Computed values

r2SCAN+rVV10 run on Ce1 S4 Sr2 in No. 55 finished: unit cell volume (Z = 2) = 373.4 Å³, volume per atom = 26.67 Å³
PBE run on Ba2 Mn1 S3 in No. 174 finished: unit cell volume (6 atoms) = 220.5 Å³
PBE run on Ca3 Cr1 H1 N3 in No. 176 finished: unit cell volume = 229.1 Å³, number of formula units Z = 2
r2SCAN run on AgBiP2Se6 in R-3 finished: unit cell volume (hexagonal axes, Z = 6) = 1630 Å³
PBE run on ordered Ti2Ge0.5Si0.5 in No. 187 finished: unit cell volume (6 atoms) = 92.77 Å³
PET-OMAD-S+D3(BJ) (machine-learned potential) run on CsIBr2 in R-3m finished: unit cell volume (hexagonal axes, 12 atoms) = 421.2 Å³, volume per atom = 35.10 Å³
r2SCAN run on Co1 Ni2 Ti1 in No. 123 finished: unit cell volume = 45.52 Å³, number of formula units Z = 1
PBEsol run on Ni9 Sn1 in No. 123 finished: unit cell volume (20 atoms) = 224.2 Å³
r2SCAN+rVV10 run on Hf1 Ta3 Te1 in No. 129 finished: unit cell volume = 208.4 Å³, number of formula units Z = 2
r2SCAN run on Al1 Ir2 Y1 Zr1 in No. 119 finished: unit cell volume = 198.8 Å³, number of formula units Z = 2
r2SCAN+rVV10 run on tetragonal Sr2CaWO6 finished: unit cell volume (20 atoms) = 273.6 Å³, volume per atom = 13.68 Å³
optB86b-vdW run on Cu1 Ra1 in No. 166 finished: unit cell volume (hexagonal axes) = 433.7 Å³, number of atoms in the cell = 12, volume per atom = 36.14 Å³
r2SCAN run on N3 V4 Zn1 in No. 187 finished: unit cell volume = 79.44 Å³, number of atoms in the cell = 8
r2SCAN run on B5 O26 P6 Pd1 V1 in No. 3 finished: unit cell volume (Z = 1) = 450.1 Å³, volume per atom = 11.54 Å³
PBE run on Pt1 S1 Te1 in No. 8 finished: unit cell volume = 409.9 Å³, number of atoms in the cell = 18, volume per atom = 22.77 Å³
LDA run on KPbCl3 in Pm-3m finished: unit cell volume (Z = 1) = 165.4 Å³, volume per atom = 33.08 Å³